Simulation summary

Within BLYP, Mg2Cd3ZnO6 (C2) is found to have a volume of the conventional unit cell (Z = 2) of 433.6 Å³. Within PBE, rock-salt NaCl (Fm-3m) is found to have a volume of the conventional unit cell of 186.1 Å³, a number of atoms in the cell of 8 and a volume per atom of 23.27 Å³.